Simulation summary

1. AgLi in I4₁/amd, no. 141: MACE-MPA-0 (machine-learned potential) cell volume V 134.1 Å³, number of atoms in the cell 8
2. LuO₂Rb in P6₃/mmc, no. 194: r2SCAN meta-GGA cell volume V (8 atoms) 129.6 Å³, volume per atom 16.20 Å³
3. CrFe₃ in R3̄m, no. 166: GGA-PBE (remark: not the ground state) cell volume V (hexagonal axes, 12 atoms) 131.2 Å³
4. In4AsSb3 in Pmm2: r2SCAN meta-GGA cell volume V 267.9 Å³, number of formula units Z 1
5. PbGeSi in Imma: GGA-PBEsol cell volume V 325.3 Å³, number of formula units Z 4, volume per atom 27.11 Å³
6. ordered InAs₀.₄Sb₀.₆ in R3̄m, no. 166: HSE06 hybrid DFT cell volume V (hexagonal axes, 30 atoms) 777.9 Å³, volume per atom 25.93 Å³
7. Cl₂I₄Rb₂Zr in C2/m, no. 12: PET-OMat-S (machine-learned potential) cell volume V 751.5 Å³, number of atoms in the cell 18, volume per atom 41.75 Å³
8. AsBr₂KSn₂ in P6̄m2, no. 187: GGA-PBEsol cell volume V 179.8 Å³, number of formula units Z 1, volume per atom 29.96 Å³
9. FeNi2Zn in Pmmm: MACE-MPA-0 (machine-learned potential) cell volume V (4 atoms) 47.41 Å³, volume per atom 11.85 Å³
10. Ga6P2AsSb3 in P3m1: PBEsol+D3(BJ) cell volume V 292.6 Å³, number of atoms in the cell 12
11. BeF₃Li in C2/c, no. 15: r2SCAN0 cell volume V (Z = 8) 372.8 Å³
12. BiSrY in I4/mmm, no. 139: r2SCAN+rVV10 cell volume V (12 atoms) 414.7 Å³
13. AgAlLaY in F4̄3m, no. 216: HSE06 hybrid DFT cell volume V (16 atoms) 424.4 Å³
14. GeLi₄O₄ in P1̄, no. 2: r2SCAN meta-GGA cell volume V (Z = 2) 164.5 Å³, volume per atom 9.140 Å³
15. Br₂CSe₄ in Pna2₁, no. 33: r2SCAN+D3(BJ) cell volume V (28 atoms) 754.6 Å³
16. GaLiP₃Ta in Ama2, no. 40: PET-MAD-S 1.6 (machine-learned potential) cell volume V 395.8 Å³, number of atoms in the cell 24, volume per atom 16.49 Å³
17. Ni2B in P-62m: N12 cell volume V (Z = 3) 78.73 Å³, volume per atom 8.747 Å³
18. ordered Mg₀.₅Zn₀.₅Se in Cmmm, no. 65: PBE+D3 cell volume V (16 atoms) 414.6 Å³
19. Ge₂NiZr in P4/nmm, no. 129: r2SCAN meta-GGA cell volume V (8 atoms) 129.2 Å³
20. Ag₂CsP in I4₁/amd, no. 141: GGA-PBEsol cell volume V (16 atoms) 570.1 Å³
21. CeIn₃ in Pm3̄m, no. 221: HSEsol cell volume V 101.6 Å³, number of formula units Z 1
22. C₆H₈BaO₁₀S₂ in P1̄, no. 2: r2SCAN+rVV10 cell volume V (Z = 2) 569.7 Å³
23. Ga₂Mn in P4/mmm, no. 123: GGA-PBEsol cell volume V 46.00 Å³, number of atoms in the cell 3, volume per atom 15.33 Å³
24. Al₃Ga₂N₅ in I4/mmm, no. 139: r2SCAN meta-GGA cell volume V 174.3 Å³, number of formula units Z 2